Simulation summary

Q: What does DFT-r2SCAN give for Y2Ga (Pnma)?
A: The density is 5.12 g/cm³.

Task: estimate the r²SCAN+U+rVV10 result for AuCr₂SbO₄ (P3).
Answer: density 7.37 g/cm³ and energy above competing phases 55 meV/atom

Task: estimate the DFT-r2SCAN result for the lanthanum yttrium ruthenium silicide LaYRu₄Si₄ (P4/mmm).
Answer: density 7.18 g/cm³, energy above competing phases 4 meV/atom, cohesive energy 6.14 eV/atom and states at Fermi level 0.44 per eV per atom

Task: estimate the DFT-r2SCAN result for the rubidium manganese bromide Rb₃MnBr₅ (I4/mcm).
Answer: density 3.64 g/cm³, energy above competing phases 3 meV/atom and cohesive energy 3.11 eV/atom

Task: estimate the r²SCAN+rVV10 result for Ag₂HgSnTe₂Se₂ (C2).
Answer: density 6.53 g/cm³, energy above competing phases 39 meV/atom and cohesive energy 2.82 eV/atom

Q: What does r²SCAN+rVV10 give for amorphous Hf-Zr-La-Al-O (cation ratio Hf:Zr:La:Al = 38:29:21:12) (remark: a learned potential made the glass)?
A: The density is 6.90 g/cm³.

Task: estimate the DFT-HSE06 result for CsRb3OBr2 (Immm).
Answer: density 3.392 g/cm³, mean distance to the nearest neighbour 2.958 Å, lattice constant a 5.533 Å, lattice constant b 5.730 Å, lattice constant c 17.45 Å and mean distance from Rb to its nearest neighbour 2.715 Å

Task: estimate the DFT-r2SCAN result for Li4PdH5 (I4/m).
Answer: density 2.89 g/cm³, cohesive energy 2.59 eV/atom and states at Fermi level 0.162 per eV per atom

Task: estimate the r²SCAN+rVV10 result for the scandium indium sulfide ScInS₃ (Cmc2₁).
Answer: density 3.79 g/cm³, energy above competing phases 82 meV/atom and cohesive energy 4.63 eV/atom

As measured, PbS (Fm-3m) has a density of 7.5 g/cm³ (300 K) and a cohesive energy of 135.9 kcal/mol (NaCl type).
Q: What does DFT-r2SCAN give for galena (PbS) (Fm-3m)?
A: The density is 7.45 g/cm³, the energy above competing phases is -367 meV/atom and the cohesive energy is 3.55 eV/atom.

Q: What does DFT-r2SCAN give for Ti3WN4 (Pm-3m)?
A: The density is 8.28 g/cm³, the energy above competing phases is 139 meV/atom, the cohesive energy is 6.58 eV/atom and the states at Fermi level is 0.49 per eV per atom.

Task: estimate the DFT-r2SCAN result for the iridium germanide Ir₃Ge (I4/mcm).
Answer: density 18.89 g/cm³, mean distance to the nearest neighbour 2.519 Å, lattice constant a 5.283 Å, lattice constant c 8.182 Å and mean distance from Ge to its 8 nearest neighbours 2.560 Å